Computed values

Crystal & Symmetry & Case & Method & Remark & Result \\
\hline
MnIrPtAl & F-43m & - & r²SCAN & doubtful & spin polarisation of the electronic states near the Fermi level 27.66 % \\
FePt6Ni & P4/mmm & biaxial ε∥ = -2%, (001) plane & WC & doubtful & spin polarisation of the electronic states near the Fermi level -20.45 % \\
alpha-elemental tin & Fd-3m & Mo on a lattice site, 1/32 substitution & GGA-PBEsol & doubtful & spin polarisation of the electronic states near the Fermi level -9.53 % \\
Co3Ni & I4/mmm & (100) surface plane, t_film = 3.5 Å & HSE & doubtful & spin polarisation of the electronic states near the Fermi level -28.36 % \\
V2CoNiSi2 & P-4m2 & +1% biaxial strain in the (001) plane & revTPSS & doubtful & spin polarisation of the electronic states near the Fermi level 52.87 % \\
L12 NiPt3 & Pm-3m & - & r²SCAN & doubtful & spin polarisation of the electronic states near the Fermi level -47.57 % \\
Co2AgAl & P-6m2 & Zn substituting for Ag, 1 in 9 & GGA-PBEsol & doubtful & spin polarisation of the electronic states near the Fermi level -37.26 %; total magnetization of the cell 12.31 μB; max. atomic spin moment ms 0.776 μB \\
ZrCuF6 & Fm-3m & on the lattice of ZrAuF6 & MVS & - & spin polarisation of the electronic states near the Fermi level -100 %; max. atomic spin moment ms 0.805 μB \\